{"compound": "delafossite YCuO2", "space_group": "R-3m", "system": "interstitial O", "method": "HSE06", "transition level above valence band (0/-1) [eV]": 1.91, "transition level below conduction band (0/-1) [eV]": 2.00, "transition level above valence band (-1/-2) [eV]": 2.57, "transition level below conduction band (-1/-2) [eV]": 1.34}
{"compound": "amorphous Al2O3", "system": "Cd on Al's site, mean over sites", "method": "HSE06", "remark": "this method failed its lab check; a learned potential made the glass", "transition level above valence band (0/-1) [eV]": 1.18, "transition level below conduction band (0/-1) [eV]": 4.29}
{"compound": "Na2HfSi2O7", "space_group": "P-1", "system": "O vacancy, site 2i at 0.32 0.78 0.04", "method": "HSE06", "transition level above valence band (+2/0) [eV]": 3.51, "transition level below conduction band (+2/0) [eV]": 2.97, "transition level above valence band (0/-1) [eV]": 6.19, "transition level below conduction band (0/-1) [eV]": 0.29}
{"compound": "BaGeSiS4", "space_group": "P2_1/m, monoclinic", "system": "point defect H(i)", "method": "HSE06", "transition level above valence band (+1/-1) [eV]": 1.91, "transition level below conduction band (+1/-1) [eV]": 1.48}
{"compound": "melt-quenched amorphous Si–N–O (36.4 at.% Si, 18.2 at.% N and 45.5 at.% O)", "system": "point defect Al(Si), mean of the individual site values", "method": "r²SCAN", "remark": "the same calculation in HSE06 failed its lab check in oxides; a learned potential made the glass", "transition level above valence band (0/-1) [eV]": 0.41}
{"compound": "sulvanite Cu3NbTe4", "space_group": "P-43m", "system": "I on Te's site", "method": "HSE06", "remark": "further charges may be stable", "transition level above valence band (+1/0) [eV]": 0.97, "transition level below conduction band (+1/0) [eV]": 0.55, "transition level above valence band (0/-1) [eV]": 1.48, "transition level below conduction band (0/-1) [eV]": 0.04}
{"compound": "BaGeTeO6", "space_group": "P312, trigonal", "system": "point defect Te(Ge)", "method": "HSE06", "remark": "further charges may be stable", "transition level above valence band (+2/0) [eV]": 3.10, "transition level below conduction band (+2/0) [eV]": 1.93}
{"compound": "GaLaTe2", "space_group": "P2_1/m, monoclinic", "system": "point defect H(i)", "method": "r²SCAN+rVV10 with HSE06 band edges", "remark": "further charges may be stable", "transition level above valence band (+1/-1) [eV]": 1.05, "transition level below conduction band (+1/-1) [eV]": 0.47}